First-principles data

With r²SCAN, we obtain for Al3 C3 La1 in Pnma a volume of the conventional unit cell of 377.2 Å³ and a number of formula units Z of 4.
Calculations on Cd1 Mg2 O3 in R3 with PBEsol yield a unit cell volume (hexagonal axes) of 477.6 Å³ and a number of formula units Z of 6.
With vdW-DF-cx, we obtain for Ge1 O1 in P2_13 a volume of the unit cell of 115.7 Å³, a number of formula units Z of 4 and a volume per atom of 14.46 Å³.
Calculations on Ba in P6/mmm with PET-OMat-S (machine-learned potential) yield a conventional cell volume of 62.56 Å³, a number of atoms in the cell of 1 and a volume per atom of 62.56 Å³.
Calculations on V2GeC MAX phase with r2SCAN+D3 yield a volume of the unit cell (8 atoms) of 92.32 Å³.
With PET-MAD-S 1.6 (machine-learned potential), we obtain for InAlSb2 in Cm a unit cell volume of 617.2 Å³ and a number of formula units Z of 6.
With rVV10, we obtain for C4H12CdI2N4Se4 in Fdd2 a cell volume V (Z = 8) of 3503 Å³.
With r2SCAN+rVV10, we obtain for F2 Na1 in Immm a unit cell volume (12 atoms) of 162.8 Å³.
Calculations on Mo1 N2 Zr1 in R-3m with PBE yield a unit cell volume (hexagonal axes) of 133.0 Å³, a number of atoms in the cell of 12 and a volume per atom of 11.08 Å³.
Calculations on vacancy-ordered double perovskite Cs2WCl6 in Fm-3m with r²SCAN yield a cell volume V (36 atoms) of 1088 Å³.
Calculations on Ni2PdSe2 in I4/mmm with r²SCAN yield a cell volume V of 626.0 Å³ and a number of atoms in the cell of 40.
With vdW-DF-cx, we obtain for NaLiHSiB3O8 in P21/c a unit cell volume (Z = 4) of 600.0 Å³.
Calculations on ZrSe3 in P21/m with r2SCAN+D3(BJ) yield a volume of the conventional unit cell (Z = 2) of 191.6 Å³ and a volume per atom of 23.95 Å³.
Calculations on B1 Bi2 In1 in R3m with r²SCAN yield a conventional cell volume (hexagonal axes) of 328.5 Å³ and a number of atoms in the cell of 12.
Calculations on Cu2 Hf1 S4 Zn1 in I-4 with r2SCANh yield a unit cell volume of 316.1 Å³ and a number of atoms in the cell of 16.
With r2SCAN+U, we obtain for Mn2 O9 Pu1 Sr3 in C2/m a volume of the unit cell (30 atoms) of 382.5 Å³ and a volume per atom of 12.75 Å³.
Calculations on In3 S6 Y1 in P2_1/m with HSE06+D3 yield a unit cell volume of 413.2 Å³ and a number of atoms in the cell of 20.
With r²SCAN, we obtain for SrW6S8 in R-3 a unit cell volume (hexagonal axes, 45 atoms) of 866.7 Å³ and a volume per atom of 19.26 Å³.
With r²SCAN, we obtain for Ag4 Au5 Mn1 in P2/m (remark: not the ground state) a cell volume V of 172.4 Å³ and a number of formula units Z of 1.
Calculations on P6 Pd21 Pr2 in Fm-3m with r²SCAN yield a volume of the conventional unit cell (Z = 4) of 1806 Å³.
With r²SCAN, we obtain for As4 Au3 Cu1 Sr2 in P-4m2 a unit-cell volume (Z = 1) of 213.9 Å³.
With PBEsol, we obtain for cubic BAs a unit cell volume (Z = 4) of 109.3 Å³.
With PET-MAD-S 1.6+D3(BJ) (machine-learned potential), we obtain for H4 K1 N1 S4 W1 in I-4 a volume of the conventional unit cell (22 atoms) of 430.3 Å³.
With r2SCAN+U, we obtain for O7 Ti1 V2 in R-3 a unit cell volume (hexagonal axes, 30 atoms) of 508.8 Å³ and a volume per atom of 16.96 Å³.
Calculations on C14H26N4 in P-1 with r2SCAN+rVV10 yield a conventional cell volume (Z = 1) of 337.9 Å³ and a volume per atom of 7.680 Å³.
Calculations on fluorite-type CrO2 in Fm-3m with r²SCAN yield a volume of the conventional unit cell of 102.0 Å³ and a number of atoms in the cell of 12.
With r²SCAN, we obtain for Mo1 O6 Ra2 Ta1 in Fm-3m a unit-cell volume of 570.8 Å³, a number of formula units Z of 4 and a volume per atom of 14.27 Å³.
Calculations on Br1 Cl1 Ga1 I1 in P2_1/m with r2SCAN+D3(BJ) yield a cell volume (Z = 2) of 284.4 Å³.
Calculations on As2 Cd1 Ge1 Rb1 in P-1 with r2SCAN+rVV10 yield a cell volume (Z = 4) of 545.2 Å³.
With r2SCAN+rVV10, we obtain for Cs1 F3 O1 Ti1 in P31m a unit cell volume of 302.6 Å³ and a number of formula units Z of 3.
Calculations on AgSiF6 in P-1 with SevenNet-l3i5 (machine-learned potential) yield a unit-cell volume of 105.7 Å³ and a number of formula units Z of 1.
Calculations on Ag2 Mg9 Sr1 in I4_1/amd with r²SCAN yield a cell volume of 1125 Å³ and a number of atoms in the cell of 48.